First-principles data

According to PBE, MgCuPCl in I-4m2 has a unit-cell volume (Z = 4) of 301.7 Å³.
At the PET-OMat-S (machine-learned potential) level, InAl$_{3}$AsSb$_{3}$ in R3m shows a unit-cell volume (hexagonal axes) of 717.3 Å³ and a number of formula units Z of 3.
According to HSE06, AlGa$_{3}$PAs$_{3}$ in Pmm2 has a unit-cell volume (8 atoms) of 177.6 Å³ and a volume per atom of 22.20 Å³.
At the PET-OMat-S (machine-learned potential) level, CdZn$_{2}$Co$_{6}$Si$_{3}$ in Cmmm shows a unit-cell volume (Z = 2) of 283.6 Å³.
At the MACE-MPA-0+D3(BJ) (machine-learned potential) level, BAlP2 in P-4m2 shows a unit-cell volume (4 atoms) of 60.33 Å³.
At the PET-OMAD-S (machine-learned potential) level, ZrGeC$_{2}$ in P3m1 shows a unit-cell volume (4 atoms) of 56.55 Å³.
At the PBEsol level, ZrTi2Ru in P4/mmm shows a unit-cell volume (4 atoms) of 66.22 Å³.
At the PBEsol level, Co$_{2}$C (dicobalt carbide) in Pnnm shows a unit-cell volume (Z = 2) of 53.24 Å³.
According to MACE-MPA-0 (machine-learned potential), Sn$_{2}$CuNi in P$\bar{3}$m1 has a unit-cell volume of 73.50 Å³ and a number of atoms in the cell of 4.
At the MACE-MPA-0+D3(BJ) (machine-learned potential) level, TiW2O8 in P-3m1 shows a unit-cell volume of 180.1 Å³, a number of atoms in the cell of 11 and a volume per atom of 16.38 Å³.
At the PBEsol level, Li3ZnSc8Ni4 in I4/mmm shows a unit-cell volume of 558.2 Å³ and a number of formula units Z of 2.
At the HSE06 level, K$_{2}$H$_{2}$TeS in Cm shows a unit-cell volume (12 atoms) of 312.1 Å³.